Computed values

PET-MAD-S 1.6 (machine-learned potential) run on La₂SiO₅ in I4₁/amd, tetragonal finished: cell volume = 546.5 Å³, number of atoms in the cell = 32
PBEsol run on CaRuIrAs₂ in I4̄m2, tetragonal finished: cell volume (10 atoms) = 180.3 Å³
r2SCAN run on NbW₂Rh₃Al₆ in Cmmm, orthorhombic finished: cell volume = 347.7 Å³, number of formula units Z = 2
revPBE run on NbW₂ in P3̄m1, trigonal finished: cell volume (3 atoms) = 52.49 Å³, volume per atom = 17.50 Å³
r2SCANh run on Ba₂Zn₂AsSbF₂ in P4mm, tetragonal finished: cell volume (8 atoms) = 182.3 Å³, volume per atom = 22.78 Å³
SCAN+rVV10 run on corundum-type Ti2O3 in R-3c finished: cell volume (hexagonal axes) = 308.6 Å³, number of atoms in the cell = 30
PBE run on CdTe finished: cell volume (8 atoms) = 286.9 Å³
r2SCAN run on Ti₄CrS₄ in I4/m, tetragonal finished: cell volume (Z = 2) = 282.8 Å³, volume per atom = 15.71 Å³
r2SCAN run on In₄GaAs₂Sb₃ in R3m, rhombohedral finished: cell volume (hexagonal axes) = 937.3 Å³, number of formula units Z = 3
r2SCAN run on layered perovskite Li₂SrTa₂O₇ in Cmcm, orthorhombic finished: cell volume (48 atoms) = 564.0 Å³, volume per atom = 11.75 Å³
GFN1-xTB (tight binding) run on hexagonal diamond Si in P63/mmc finished: cell volume (4 atoms) = 88.09 Å³, volume per atom = 22.02 Å³
r2SCAN+D3(BJ) run on InGaSTe in P1, triclinic finished: cell volume (4 atoms) = 112.2 Å³
HSE06 run on Ru₃AgCu₂ in P4/mmm, tetragonal finished: cell volume = 81.57 Å³, number of formula units Z = 1
MACE-MPA-0 (machine-learned potential) run on Ba2MgAs2 in Cmc21 finished: cell volume (Z = 4) = 665.9 Å³
GFN1-xTB (tight binding) run on Ti4C3As in C2/m finished: cell volume (Z = 2) = 172.8 Å³
r2SCAN run on Ba₂TiNbO₆ in P4/mmm, tetragonal finished: cell volume = 133.1 Å³, number of atoms in the cell = 10, volume per atom = 13.31 Å³